| Compound | Symmetry | Case | Theory | Remark | Result |
|---|---|---|---|---|---|
| BaPdI$_4$O$_{12}$ | P1 | - | r²SCAN | - | energy above hull 0.0 meV/atom; cohesive energy 3.24 eV/atom; density 5.15 g/cm³; formation energy with spin-orbit coupling -0.714 eV/atom |
| Li2PdF6 | P42/mnm | - | r²SCAN | - | strongest infrared line 564 cm-1; strongest infrared line's intensity 610 km/mol; total infrared intensity 2600 km/mol; highest polar longitudinal frequency 654 cm-1 |
| P63mc GaN(11-20) on R-3m Ba3V2O8(0001) | - | - | r²SCAN+rVV10 | - | work of separation 0.674 J/m²; shortest distance across 2.00 Å; interface dipole 3.30 eV |
| copper chromium hafnium sulfide (CuCrHfS$_4$) | Imma | absolute temperature 600 K | r²SCAN | - | lattice thermal conductivity 3.2 W/(m K); isotopically pure lattice thermal conductivity 3.2 W/(m K); lattice thermal conductivity in 100 nm grains 2.0 W/(m K); lattice thermal diffusivity 1.5 mm²/s; isochoric heat capacity 2.16 MJ/(m³ K); heat capacity weighted anharmonic linewidth percent of frequency 4.1 |
| Ga$_4$InN$_4$Sb | R3m | - | HSE | doubtful: it includes the strain energy of another functional's geometry | energy of formation -0.34 eV/atom |
| vanadium palladium arsenide (V$_6$PdAs) | Pm$\bar{3}$ | - | r²SCAN | - | plasma frequency 2.87 eV; rms Fermi velocity 2.19 ×10⁵ m/s; resistivity times mean free path 14.0 ×10⁻¹⁶ Ω m²; spin polarisation of current -28 % |
| PtGe$_2$Te$_2$Se$_2$ | C2/m | - | r²SCAN + SOC | The undoped crystal's own electrons and holes change the coefficient by 10 μV/K or more up to 10¹⁸ per cm³ at 300 K, up to 10¹⁹ at 600 K and up to 10²⁰ at 900 K, and the second set's often at heavier doping and lower temperature too. Those values, of which some even have their sign reversed, hang on the gap, and on giving electrons and holes the same relaxation time. r2SCAN usually makes a gap too narrow. HSE06 gives these bands a gap of 0.40 eV | undoped conductivity over relaxation time (best conducting, 300 K) 0.20 ×10¹⁸ per Ω m s; undoped conductivity over relaxation time (best conducting, 600 K) 1.7 ×10¹⁸ per Ω m s; undoped conductivity over relaxation time (best conducting, 900 K) 5.1 ×10¹⁸ per Ω m s; undoped conductivity over relaxation time (second, 300 K) 0.10 ×10¹⁸ per Ω m s; undoped conductivity over relaxation time (second, 600 K) 1.0 ×10¹⁸ per Ω m s; undoped conductivity over relaxation time (second, 900 K) 3.6 ×10¹⁸ per Ω m s |
| cesium sodium neptunium telluride (Cs$_2$Na$_2$NpTe$_4$) | C2/m | - | r²SCAN+rVV10 | - | volume 38.2 Å³/atom |